DFT results

We ran r2SCAN+rVV10 on CuAuI2 (space group Pm) and found that its closest Cu–I contact distance is 2.58 Å and its closest Cu–Au contact distance is 2.66 Å.